Fe2AlB2 (Cmmm) / DFT (PBE) / cell volume V 91.63 Å³ / number of atoms in the cell 10 / volume per atom 9.163 Å³